Calculated properties

At the r2SCAN+rVV10 level, C6H20I4N2O2Pb (P21/c, No. 14) shows an E_f of -0.41 eV per atom.
At the DFT-r2SCAN level, La2PdZn3Ge4 (P-4m2) shows a DOS(E_F) of 0.30 per eV per atom.
At the DFT-r2SCAN level, Y3Ru2Si4 (C2/m, No. 12) shows an E_f of -0.90 eV per atom.
At the DFT-r2SCAN level, LiYbSb (Pnma, No. 62) shows an imaginary part of the interband dielectric function at 3 eV of 15 and an imaginary part of the interband dielectric function at 5 eV of 8.9.
At the DFT-r2SCAN level, BaYNiS3 (Cmcm, No. 63) shows a single-crystal elastic constant C11 of 121 GPa, a single-crystal elastic constant C12 of 38.4 GPa, a single-crystal elastic constant C13 of 25.8 GPa, a single-crystal elastic constant C22 of 80.0 GPa, a single-crystal elastic constant C23 of 39.8 GPa and a single-crystal elastic constant C33 of 118 GPa.
According to DFT-r2SCAN, SrCu2(BO3)2 (I-42m) has a Pugh's ratio B/G of 2.49, a longitudinal sound velocity of 5.44 km s⁻¹, a transverse sound velocity of 2.78 km s⁻¹, a v_m of 3.12 km s⁻¹, a Debye temperature (Θ_D) of 402 K and a κ_ph,min of 1.2 W m-1 K-1.
According to DFT-r2SCAN, Ba3Lu2O5Se (P4/mmm, No. 123) has a nearest-neighbour Lu–O distance of 2.07 Å, a nearest-neighbour Ba–O distance of 2.71 Å and a nearest-neighbour Ba–Se distance of 3.54 Å.
At the DFT-r2SCAN level, Ti4VC2N3 (R3m, No. 160) shows a cell volume per atom of 9.6 Å³ per atom.
According to DFT-r2SCAN, BaRuN3 (Cmcm) has a single-crystal elastic constant C11 of 179 GPa, a single-crystal elastic constant C12 of 70.7 GPa, a single-crystal elastic constant C13 of 39.7 GPa, a single-crystal elastic constant C22 of 153 GPa, a single-crystal elastic constant C23 of 58.0 GPa and a single-crystal elastic constant C33 of 153 GPa.
According to DFT-r2SCAN, CsLuO2 (P63/mmc, No. 194) has a mass density of 7.995 g/cm3, a mean nearest-neighbor separation of 2.474 Å, an a-axis length of 3.462 Å, a c-axis lattice parameter of 13.60 Å and a mean Cs-site bond distance (CN = 6) of 3.045 Å. As measured, CsLuO2 (phase not stated) has a density of 7.8 g/cm³.
According to r2SCAN + SOC, K3Na3CrBr8 (C2/m, No. 12) has a chromium orbital moment m_orb for the [0.97 0 1] spin direction of -0.007 μB.
According to DFT-HSE06, a Ta-for-Hf substitution neighboring an interstitial N atom in baddeleyite-type hafnium oxide (remark: Ta_Hf–N_i can rearrange into a lower defect) has an ε(4+/3+) − E_v of 1.16 eV, an E_c − ε(4+/3+) of 4.53 eV, an ε(3+/2+) − E_v of 1.80 eV, an E_c − ε(3+/2+) of 3.89 eV, an ε(2+/0) − E_v of 2.18 eV and an E_c − ε(2+/0) of 3.51 eV.
At the DFT-HSE06 level, the (311) facet of half-Heusler TaCoSn (terminated by a half-occupied layer of Sn, with Co beneath, from the bulk band edges) shows a surface EA of 3.85 eV.
According to DFT-r2SCAN, V6Mo5Ru (Immm, No. 71) has a ħω_p of 6.42 eV, an rms electron group velocity at E_F of 6.36 ×10⁵ m/s, a ρ_0 × λ of 7.99 ×10⁻¹⁶ Ω m², a lowest Drude plasma frequency of 6.07 eV, a largest principal value of ω_p of 6.83 eV and a product of bulk resistivity and mean free path (ρ_0λ) along the optimal axis of 7.25 ×10⁻¹⁶ Ω m².
At the DFT-r2SCAN level, HoRh3C (Pm-3m, No. 221) shows an unscreened intraband plasma energy of 1.99 eV, a first (lowest) plasmon energy of 7.81 eV, a solar absorptance α_s (opaque) of 48 %, a visible light transmission (VLT) through a 10 nm film of 16 % and a ⟨ε_2^inter⟩ (800–2500 nm) of 24.
At the DFT-r2SCAN level, rhombohedral K2Sn2O3 (R-3m) shows an electron effective mass for density of states calculations of 0.85 m_0, a N_c at 300 K of 2e+19 cm⁻³, an energy separation to the next conduction band of 0.00 eV, a hole effective mass of 0.25 m_0, a hole DOS mass m_dh of 0.25 m_0 and an effective density of states in the valence band at 300 K of 3.1e+18 cm⁻³.
At the r2SCAN with HSE06 band edges level, a triiron silicide contact on 4H-SiC(0001) (remark: this method failed its lab check) shows a Schottky barrier height for electrons of 1.15 eV and a Schottky barrier height for holes of 1.98 eV.
According to r2SCAN+U, maricite-type sodium iron phosphate has an energy above the ground-state hull of 0.0 meV atom⁻¹ and a mass density of 3.72 g/cm3. Measurements on NaFePO4 (Pnma) find a density of 3.66 g/cm³ (maricite, measured specific gravity, natural mineral).
According to r2SCAN+rVV10, RbHgPuSe3 (Cmcm, No. 63) has a Pu-projected spin moment magnitude from a calculation with spin-orbit coupling of 4.69 μB and a net spin magnetisation including spin-orbit coupling of 4.86 μB per formula unit.
At the DFT-r2SCAN level, HoCuGe (P63/mmc, No. 194) (remark: 4f levels left out) shows a theoretical band-gap energy of 0.00 eV.
At the r2SCAN+rVV10 level, CaNb2F12 (C2) shows an E_f of -3.57 eV per atom.
At the r2SCAN+rVV10 level, amorphous Si0.71Mg0.29O0.437N0.849 (remark: a learned potential made the glass) shows an average Z*(Mg) of 2.11 e, an average Z*(N) of -2.33 e, an average Z*(O) of -1.98 e and an average Z*(Si) of 3.15 e.
At the DFT-r2SCAN level, TiV4Ru5 (P4/mmm, No. 123) shows an E_f of -0.40 eV per atom.
At the SevenNet-l3i5 (machine-learned potential) level, La2Lu2SiGeO (I4mm, No. 107) shows a cell volume per atom of 23.2 Å³ per atom.
According to DFT-r2SCAN, Mn2CrAl (Fm-3m, No. 225) has a reflectivity for light of wavelength 450 nm of 48 %, a reflectivity for light of wavelength 550 nm of 35 %, a reflectivity for light of wavelength 633 nm of 40 % and a reflectivity for light of wavelength 650 nm of 43 %.
According to DFT-r2SCAN, TcRu3 (P63/mmc, No. 194) has a theoretical band-gap energy of 0.00 eV.
At the DFT-r2SCAN level, Hf6Zn5Al (Immm) shows a reflectivity for light of wavelength 450 nm of 56 %, a reflectivity for light of wavelength 550 nm of 57 %, a reflectivity for light of wavelength 633 nm of 58 % and a reflectivity for light of wavelength 650 nm of 58 %.
At the DFT-r2SCAN level, ScSeS (P21, No. 4) shows an imaginary part of the interband dielectric function at 0.5 eV of 0.02, an imaginary part of the interband dielectric function at 0.75 eV of 0.02, an imaginary part of the interband dielectric function at 1 eV of 0.03, an imaginary part of the interband dielectric function at 1.25 eV of 0.17, an imaginary part of the interband dielectric function at 1.5 eV of 0.30 and an imaginary part of the interband dielectric function at 2 eV of 0.96.
According to DFT-r2SCAN, Co substituting for Ge in TaGe2 (P3212) (1 in 18) has an a-axis length of 4.941 Å, a c-axis lattice parameter of 6.770 Å, an avg. dopant–NN distance (10 neighbors) of 2.722 Å and a change in cell volume per atom of -0.773 %.
At the r2SCAN+rVV10 level, Li2BaGeTeS3 (Cm) shows an electron effective mass for density of states calculations of 0.44 m_0, a N_c at 300 K of 7.4e+18 cm⁻³, an energy separation to the next conduction band of 2.16 eV, a hole effective mass of 0.98 m_0, a hole DOS mass m_dh of 1.1 m_0 and an effective density of states in the valence band at 300 K of 2.7e+19 cm⁻³.
At the r2SCAN+rVV10 level, rubidium iodide (100) on BiGaO3(001) shows a work of separation of 0.474 J/m2, a minimum interfacial distance of 2.68 Å and an interface dipole Δ of -1.00 eV.
According to DFT-r2SCAN, titanium nitride (TiN) (P63/mmc, No. 194) has an E_f of -1.83 eV per atom. As measured, TiN (face-centred cubic, Fm-3m) has a formation enthalpy of -80.5 kcal/mol.